{"compound": "CaRhSbO₆", "space_group": "P3̄1c, no. 163", "method": "r2SCAN meta-GGA", "plasma energy [eV]": 0.70, "root mean square (RMS) electron velocity on the Fermi surface [×10⁵ m/s]": 1.17, "product of electrical resistivity ρ and carrier mean free path λ [×10⁻¹⁶ Ω m²]": 125, "minimum plasma frequency [eV]": 0.34, "max. plasma freq. [eV]": 0.83, "ρ × λ (best axis) [×10⁻¹⁶ Ω m²]": 94.0}
{"compound": "Au₂Zn", "space_group": "I4/mmm, no. 139", "method": "r2SCAN meta-GGA", "volume per atom [Å3/atom]": 16.2}
{"compound": "MgAu₂F₁₂", "space_group": "P4̄m2, no. 115", "system": "P = 0.5 GPa", "method": "DFT-LDA", "volume per atom [Å3/atom]": 13.7}
{"compound": "Ba₆IrO", "space_group": "P3̄1m, no. 162", "method": "r2SCAN+rVV10", "ΔEf [eV per atom]": -0.73}
{"compound": "DyMnGe", "space_group": "Pnma, no. 62", "method": "r2SCAN meta-GGA", "interband imaginary permittivity ε″ at 3 eV": 11, "interband imaginary permittivity ε″ at 5 eV": 9.4}
{"compound": "BaNb₇O₉", "space_group": "P4/mmm, no. 123", "method": "r2SCAN meta-GGA", "mean linear expansion coefficient α at 1000 K [ppm/°C]": 7.6, "mean linear expansion coefficient α at 1300 K [ppm/°C]": 7.7}
{"compound": "YRu2Sb2", "space_group": "I4/mmm", "method": "r2SCAN meta-GGA", "modulus of elasticity in shear [GPa]": 44.5, "modulus of elasticity [GPa]": 120, "Poisson's ratio": 0.34, "D_calc [g cm⁻³]": 8.47, "bulk modulus B [GPa]": 128, "universal anisotropy factor AU": 0.52}
{"compound": "MoC", "space_group": "I4₁md, no. 109", "method": "r2SCAN meta-GGA", "modulus of elasticity in shear [GPa]": 259, "modulus of elasticity [GPa]": 629}
{"compound": "PtHfO₄", "space_group": "P2/c, no. 13", "method": "r2SCAN meta-GGA", "degree of cancellation of the positive thermal expansivity contribution by negative-γ phonon modes at room temperature (r2SCAN meta-GGA) [%]": 2, "direction-averaged CLTE at room temperature (full QHA with r2SCAN) [ppm/°C]": 3.3}
{"compound": "C₂₀H₈Br₂Mn₂O₈S₂", "space_group": "P1̄, no. 2", "method": "LDA+U", "remark": "doubtful", "directional harmonic mean hole mass ⟨1/mh*⟩⁻¹ [m0]": 4.839}
{"compound": "AcCoTcO₆", "space_group": "P312, no. 149", "method": "HSE06 hybrid DFT", "largest magnitude of the magnetisation integrated over one Tc-centred atomic sphere [μB]": 0.57}
{"compound": "Sr₂BiVO₆", "space_group": "Cmc2₁, no. 36", "method": "r2SCAN meta-GGA", "elastic tensor component C44 [GPa]": 28.8, "elastic tensor component C55 [GPa]": 26.5, "elastic tensor component C66 [GPa]": 12.4}
{"compound": "HfZrCo₂Zn", "space_group": "Imm2, no. 44", "method": "r2SCAN meta-GGA", "distance between nearest cobalt atoms [Å]": 2.23, "shortest Co–Zn distance [Å]": 2.51, "shortest Zr–Co distance [Å]": 2.59, "shortest Hf–Co distance [Å]": 2.62}
{"compound": "Zr₆C₄As", "space_group": "Cmcm, no. 63", "method": "r2SCAN meta-GGA", "unscreened free-electron (Drude) plasma energy [eV]": 2.54, "lowest principal unscreened plasma frequency [eV]": 1.53, "lowest plasmon energy [eV]": 19.09, "solar absorptance αs (opaque) [%]": 51, "visible light transmittance of a 10 nm film [%]": 30, "spectral width of the hyperbolic regime [eV]": 0.00}
{"compound": "γ0-Li₂MgSiO₄", "system": "holes", "method": "r2SCAN + spin-orbit coupling", "remark": "The holes are so heavy that they may hop rather than move in bands, which the calculation assumes", "Seebeck coefficient at 900 K and a carrier concentration of 1e+18 cm⁻³ [uV/K]": 849, "Seebeck coefficient at 900 K and a carrier concentration of 1e+19 cm⁻³ [uV/K]": 651, "Seebeck coefficient at 900 K and a carrier concentration of 1e+20 cm⁻³ [uV/K]": 452, "Seebeck coefficient at 900 K and a carrier concentration of 1e+21 cm⁻³ [uV/K]": 254}
{"compound": "Li₃US₄", "space_group": "I4/mmm, no. 139", "method": "r2SCAN meta-GGA", "bulk modulus divided by modulus of rigidity": 1.50, "vl [km s⁻¹]": 4.84, "shear-wave speed cs [km s⁻¹]": 2.87, "Debye sound velocity vD [km s⁻¹]": 3.18, "Debye temperature TD [K]": 357, "amorphous limit of the lattice thermal conductivity [W/(m K)]": 0.83}
{"compound": "CaPdSn (001) surface", "space_group": "Pnma, no. 62", "system": "top layer Ca, then Pd", "method": "r2SCAN meta-GGA", "out-of-plane displacement of outer calcium atoms (positive away from the slab centre) [Å]": -0.15}
{"compound": "C₁₂H₁₂CdN₁₂", "space_group": "P1̄, no. 2", "method": "HSE06 hybrid DFT", "theoretical direct band gap [eV]": 5.75, "theoretical electronic band gap Eg with SOC included [eV]": 5.71}
{"compound": "C2H9AsN4O4S", "space_group": "P-1", "method": "HSE06 hybrid DFT", "theoretical electronic band gap [eV]": 4.53}
{"compound": "ZnSeBr", "space_group": "P2/m, no. 10", "method": "r2SCAN+rVV10", "conduction-band effective mass [m0]": 0.55}
{"compound": "Al₃AsSb₂", "space_group": "P6₃mc, no. 186", "method": "HSE06 hybrid DFT", "theoretical electronic band gap [eV]": 0.99}
{"compound": "Co(0001) deposited on Pt₂Si(112) (ThH2 structure)", "method": "r2SCAN+rVV10", "reversible work per unit area to separate the interface into two free surfaces [J/m2]": 3.50, "work of adhesion (lesser of the work of separation and twice the metal surface energy) [J/m2]": 3.50, "equilibrium contact angle [deg]": 68, "interfacial separation [Å]": 2.05}
{"compound": "RuPt (101̄1) surface", "space_group": "R3̄m, no. 166", "system": "9.3 Å thick film", "method": "HSE06 hybrid DFT", "electronic DOS in a window of about ±0.2 eV centered on the Fermi energy [states/eV per atom]": 0.827}
{"compound": "RuGa₂", "space_group": "Fddd, no. 70", "system": "temperature: 300, grain: 20, mass of: Ga, mass: 16.0", "method": "Boltzmann equation in the hybrid HSE06, with Ga's mass set to 16", "relative coherence contribution to the lattice thermal conductivity at room temperature (BTE, HSE06, mass of one element modified) [%]": 2.50, "relative contribution of four-phonon processes to the scattering of heat-carrying modes at room temperature, from the HSE06 Boltzmann transport equation with the atomic mass of one element modified [%]": 4.2, "MFP above which phonons carry half of the heat at room temperature (HSE06 Boltzmann transport, mass of one element altered) [nm]": 47.9, "HSE06 phonon BTE thermal conductivity in the a direction at room temperature with a modified mass for one atomic species [W/(m K)]": 11.81, "b-axis lattice thermal conductivity κ_lat at room temperature with mass substitution on one element (HSE06, phonon BTE) [W/(m K)]": 11.47, "lattice thermal conductivity along the c axis at room temperature (BTE, HSE06) with the atomic mass of one element altered [W/(m K)]": 17.40}